Formula	Symmetry	System	Theory	Result
Al6PdSi2	P-62m, No. 189	-	r2SCAN	electronic density of states at the Fermi level N(E_F) 0.25 per eV per atom
NpK2CsO5	Immm, No. 71	-	r2SCAN	Bader partial charge averaged over Cs sites 0.86 e; Bader partial charge averaged over K sites 0.86 e; Bader partial charge averaged over Np sites 2.88 e; Bader partial charge averaged over O sites -1.09 e
GaKH2	Cmcm, No. 63	-	r2SCAN	bulk-to-shear modulus ratio 1.65; longitudinal wave velocity 3.90 km/s; transverse sound velocity 2.26 km/s; mean sound velocity v_m 2.50 km/s; Debye characteristic temperature 285 K; minimum phonon thermal conductivity 0.68 W m-1 K-1
Nb6TeSe2	C2/m, No. 12	-	r²SCAN+rVV10	heat of formation -0.53 eV per atom
Nb2Hf3C3N2	I4/mmm, No. 139	-	HSE06	heat of formation -1.22 eV per atom
AgSr2GeSi2	Fmmm, No. 69	-	r2SCAN	Bader partial charge averaged over Sr sites 1.40 e; Bader partial charge averaged over Ag sites -0.66 e; Bader partial charge averaged over Ge sites -0.95 e; Bader partial charge averaged over Si sites -0.59 e
NbCu2AgSe4	P-42m, No. 111	T = 300 K	r²SCAN+rVV10	median free path of the heat carriers 110 nm; median group velocity v_g of the heat carriers 1.6 km/s; median heat-carrier lifetime 62 ps
Zn5Ag5Ba2	Amm2, No. 38	-	r2SCAN	electronic density of states at the Fermi level N(E_F) 0.48 per eV per atom
alpha-iron(110) surface	-	Fe termination above Fe	r2SCAN	outward relaxation of surface Fe atoms relative to the slab center -0.04 Å
TiSi2/In2AsP(001)	-	-	r2SCAN	interface energy E_int 1.16 J/m^2
TaTiC2	R-3m, No. 166	-	Eliashberg theory (on r²SCAN's linear response, with PBEsol's spin-orbit correction)	linear specific heat coefficient γ_el (r2SCAN, incl. any SOC correction) 4.12 mJ/(mol K²); anisotropic Eliashberg Tc with the r2SCAN functional (incl. SOC correction, if any) 3.5 K; electron-phonon coupling constant 0.53; r2SCAN superconducting transition temperature from isotropic Eliashberg theory including any spin-orbit correction 3.2 K; superconducting gap variation across the Fermi surface (r2SCAN, SOC-corrected where applicable) 39 %; clean-limit λ_L (r2SCAN, SOC-corrected where applicable) 39 nm
V2TiZrN4	Pmmm, No. 47	-	PBEsol	B_0 292 GPa
Th(AsO4)F	C2/m	at 300 K	r2SCAN	heat capacity at constant volume (C_v) 1.98 MJ/(m³ K)
Li2RaGeSe4	I-42m	+0.8% biaxial strain in the (001) plane	HSE06	frequency of the lowest Γ-point optical mode (negative values denote imaginary frequencies) 55.94 cm^-1
film of rhombohedral Sr3P2O8(0001) on trigonal GaPO4(0001)	-	-	r²SCAN+rVV10	interfacial work of separation 1.22 J/m^2; minimum interfacial distance 1.87 Å; interface dipole potential step ΔV -2.93 eV
NaTi2Cl6	C2/m	-	r²SCAN+U	energy above the convex hull 0.0 meV per atom; density 2.55 g/cm3